Calculated properties

crystal  symmetry  system  theory  shear modulus [GPa]  Young's modulus [GPa]  observed
cadmium selenide (CdSe)  Fm3̄m, no. 225  -  r2SCAN+rVV10  36  92  CdSe (P63mc): shear modulus = 15.3 GPa, Young's modulus = 50 GPa
ScBe  Pm-3m  -  r2SCAN meta-GGA  66  157  -
sodium thioantimonite (Na₃SbS₃)  R3m, no. 160  -  GGA-PBE  6  17  -
Sr₂Ca₂Bi₂O  I4/mmm, no. 139  -  r2SCAN meta-GGA  32.3  78  -
Lu₃SnC  Pm3̄m, no. 221  -  r2SCAN meta-GGA  77.5  184  -
Nb₃Be₂  P4/mbm, no. 127  -  r2SCAN meta-GGA  77.3  201  -
CaAl₂Se₄  Cccm, no. 66  -  r2SCAN+rVV10  23  58  -
ScOs  Pm3̄m, no. 221  -  r2SCAN meta-GGA  58  158  -
Ti₃V₂Zn₄B₁₀  R3m, no. 160  -  GGA-PBE  125  300  -
LiIrGa  P6₃/mmc, no. 194  -  r2SCAN meta-GGA  75  194  -
LiErO2  I41/amd  -  GGA-PBE  56  142  -
Ti₂CO  R3̄m, no. 166  -  r2SCAN meta-GGA  145.2  362  -
Cs₂AgLaCl₆  Fm3̄m, no. 225  -  r2SCAN meta-GGA  9  23  -
CaYb4O5  I4/m  no spin  r2SCAN meta-GGA  92  224  -
BeMnAlO₄  P2₁/c, no. 14  -  r2SCAN+U  116  292  -
Li₂YbPb  Fm3̄m, no. 225  -  r2SCAN meta-GGA  26.5  63  -
Tl₂SnF₆  Fm3̄m, no. 225  -  r2SCAN+rVV10  7  19  -
Cs₂GeS₃  C2/m, no. 12  -  r2SCAN+rVV10  8  20  -
PbZr(PO₄)₂  I4̄m2, no. 119  -  r2SCAN meta-GGA  42  116  -
HgVO₃  C2/m, no. 12  -  r2SCAN meta-GGA  24  62  -
NaTl₂InF₆  Fm3̄m, no. 225  -  r2SCAN meta-GGA  23  59  -
NdOs2Si2  I4/mmm  -  GGA-PBE  87  219  -
Rb₂Li₄O₃  C2/m, no. 12  -  r2SCAN+rVV10  12  31.8  -
LiNbO3-type lithium tantalate  -  -  r2SCAN meta-GGA  93  226  shear modulus = 92.02 GPa (trigonal, 298 K, Hill average of single-crystal elastic constants), Young's modulus = 200 GPa (approximate value)